{"formula": "monoclinic AsS2", "sg": "P21, monoclinic", "xc": "HSE06+D3(BJ)", "average volume per atom [Å³/atom]": 21.0}
{"formula": "cubic CoAl12", "sg": "Im-3, cubic", "xc": "DFT (r2SCAN)", "average volume per atom [Å³/atom]": 15.7}
{"formula": "tetragonal Hf2Au3Li", "sg": "P4mm, tetragonal", "xc": "DFT (PBEsol)", "average volume per atom [Å³/atom]": 17.6}
{"formula": "Ba2YPd4Sn3", "sg": "P-4m2", "xc": "DFT (r2SCAN)", "average volume per atom [Å³/atom]": 25.2}
{"formula": "TiNb6MoO20", "sg": "Pm", "xc": "rev-vdW-DF2", "average volume per atom [Å³/atom]": 13.9}
{"formula": "monoclinic LiCd4F10", "sg": "C2/m, monoclinic", "xc": "DFT (r2SCAN)", "average volume per atom [Å³/atom]": 12.4}
{"formula": "rhombohedral Cs2SrSe2O8", "sg": "R-3m, rhombohedral", "xc": "DFT (PBEsol)", "average volume per atom [Å³/atom]": 17.6}
{"formula": "monoclinic VPb2I6", "sg": "C2/m, monoclinic", "xc": "r2SCAN+rVV10", "average volume per atom [Å³/atom]": 39.5}
{"formula": "cubic LaPdSb", "sg": "F-43m, cubic", "xc": "DFT (r2SCAN)", "average volume per atom [Å³/atom]": 26.5}
{"formula": "orthorhombic Ti4TaCo", "sg": "Cmmm, orthorhombic", "xc": "DFT (r2SCAN)", "average volume per atom [Å³/atom]": 16.1}
{"formula": "cubic Cs2KMnF6", "xc": "vdW-DF-cx", "average volume per atom [Å³/atom]": 18.5}
{"formula": "SrPb3S4", "sg": "R-3m", "case": "+0.5% uniaxial strain along [1-100]", "xc": "PET-OMAD-S (machine-learned potential)", "average volume per atom [Å³/atom]": 26.1}